DFT results

Q: What does r²SCAN give for YCoB4 (I4/mmm, #139)?
A: The electrons per atom (filled shells, Y 4d) is 1.9, the band centre from the Fermi level (filled shells, Y 4d) is -3.78 eV, the electrons per atom (filled shells, Co 3d) is 7.7, the band centre from the Fermi level (filled shells, Co 3d) is -1.92 eV, the electrons per atom (filled shells, B 2p) is 2.5 and the band centre from the Fermi level (filled shells, B 2p) is -4.52 eV.

Q: What does r2SCAN+rVV10 give for Nb2Se3 (C2/m)?
A: The electrons per atom (filled shells, Nb 4d) is 4.2, the band centre from the Fermi level (filled shells, Nb 4d) is -2.75 eV, the electrons per atom (filled shells, Se 4p) is 4.3 and the band centre from the Fermi level (filled shells, Se 4p) is -3.55 eV.

Task: estimate the r²SCAN result for LaRhSe (P3m1).
Answer: electrons per atom (filled shells, La 5d) 2.0, band centre from the Fermi level (filled shells, La 5d) -3.10 eV, electrons per atom (filled shells, La 4f) 0.2, band centre from the Fermi level (filled shells, La 4f) -1.87 eV, electrons per atom (filled shells, Rh 4d) 8.4 and band centre from the Fermi level (filled shells, Rh 4d) -2.12 eV

Q: What does r²SCAN give for Y9AlGe3S21 (R3, #146)?
A: The electrons per atom (filled shells, Y 4d) is 1.7, the electrons per atom (filled shells, Al 3p) is 1.7, the electrons per atom (filled shells, Ge 4s) is 1.2, the band centre from the valence band top (filled shells, Ge 4s) is -9.98 eV, the electrons per atom (filled shells, Ge 4p) is 2.2 and the electrons per atom (filled shells, S 3p) is 4.7.

Q: What does r²SCAN give for YScMg6 (P4/mmm, #123)?
A: The electrons per atom (filled shells, Y 4d) is 3.0, the band centre from the Fermi level (filled shells, Y 4d) is -1.01 eV, the electrons per atom (filled shells, Sc 3d) is 2.3 and the band centre from the Fermi level (filled shells, Sc 3d) is -0.79 eV.

Task: estimate the r2SCAN+U result for LuNiO3 (Imma, #74).
Answer: electrons per atom (filled shells, Lu 5d) 1.2, band centre from the Fermi level (filled shells, Lu 5d) -3.82 eV, electrons per atom (filled shells, Lu 4f) 14, band centre from the Fermi level (filled shells, Lu 4f) -2.98 eV, electrons per atom (filled shells, Ni 3d) 8.1 and band centre from the Fermi level (filled shells, Ni 3d) -3.82 eV

Task: estimate the r²SCAN result for double perovskite Sr2YbIrO6.
Answer: electrons per atom (filled shells, O 2p) 5.0 and band centre from the Fermi level (filled shells, O 2p) -3.64 eV

Task: estimate the r²SCAN result for Ti3Zn5 (Cmmm, #65).
Answer: electrons per atom (filled shells, Ti 3d) 3.3, band centre from the Fermi level (filled shells, Ti 3d) -1.41 eV, electrons per atom (filled shells, Zn 3d) 9.9 and band centre from the Fermi level (filled shells, Zn 3d) -7.32 eV

Q: What does r²SCAN give for La2Th5O13 (R3m)?
A: The electrons per atom (filled shells, La 5d) is 1.2, the band centre from the valence band top (filled shells, La 5d) is -2.07 eV, the electrons per atom (filled shells, La 4f) is 0.2, the band centre from the valence band top (filled shells, La 4f) is -1.17 eV, the electrons per atom (filled shells, Th 6d) is 1.3 and the band centre from the valence band top (filled shells, Th 6d) is -2.70 eV.

Task: estimate the r²SCAN result for Mg2VRh3 (P4/mmm, #123).
Answer: electrons per atom (filled shells, V 3d) 3.7, band centre from the Fermi level (filled shells, V 3d) -2.66 eV, electrons per atom (filled shells, Rh 4d) 8.6 and band centre from the Fermi level (filled shells, Rh 4d) -2.68 eV

Q: What does r²SCAN give for Cs2RbPa2O7 (I4/mmm)?
A: The electrons per atom (filled shells, Pa 5f) is 1.6, the band centre from the Fermi level (filled shells, Pa 5f) is -1.43 eV, the electrons per atom (filled shells, O 2p) is 4.7 and the band centre from the Fermi level (filled shells, O 2p) is -1.57 eV.

Q: What does r²SCAN give for Na3PaHf2S6 (C2/m)?
A: The electrons per atom (filled shells, Pa 6d) is 2.7, the electrons per atom (filled shells, Pa 5f) is 1.8, the band centre from the Fermi level (filled shells, Pa 5f) is -1.48 eV, the electrons per atom (filled shells, Hf 5d) is 2.9, the electrons per atom (filled shells, S 3p) is 4.7 and the band centre from the Fermi level (filled shells, S 3p) is -4.61 eV.

Q: What does r²SCAN give for Ni2CuGa (Pmmn, #59)?
A: The electrons per atom (filled shells, Ni 3d) is 8.9, the band centre from the Fermi level (filled shells, Ni 3d) is -1.85 eV, the electrons per atom (filled shells, Cu 3d) is 9.7, the band centre from the Fermi level (filled shells, Cu 3d) is -3.19 eV, the electrons per atom (filled shells, Ga 4s) is 1.3 and the band centre from the Fermi level (filled shells, Ga 4s) is -7.63 eV.

Task: estimate the r2SCAN+rVV10 result for YPTeSe3 (P-1, #2).
Answer: electrons per atom (filled shells, Y 4d) 1.8, electrons per atom (filled shells, P 3p) 3.0, electrons per atom (filled shells, Te 5s) 1.8, band centre from the valence band top (filled shells, Te 5s) -10.85 eV, electrons per atom (filled shells, Te 5p) 4.3 and band centre from the valence band top (filled shells, Te 5p) -2.39 eV

Task: estimate the r²SCAN result for Ba4ZnAl3 (Pmm2, #25).
Answer: electrons per atom (filled shells, Ba 5p) 6.0, band centre from the Fermi level (filled shells, Ba 5p) -14.27 eV, electrons per atom (filled shells, Zn 3d) 10, band centre from the Fermi level (filled shells, Zn 3d) -7.34 eV, electrons per atom (filled shells, Al 3p) 3.1 and band centre from the Fermi level (filled shells, Al 3p) -1.52 eV

Q: What does r2SCAN+rVV10 give for Zr2Te3 (R-3, #148)?
A: The electrons per atom (filled shells, Zr 4d) is 3.1, the band centre from the Fermi level (filled shells, Zr 4d) is -2.83 eV, the electrons per atom (filled shells, Te 5s) is 1.7, the band centre from the Fermi level (filled shells, Te 5s) is -11.90 eV, the electrons per atom (filled shells, Te 5p) is 4.4 and the band centre from the Fermi level (filled shells, Te 5p) is -3.56 eV.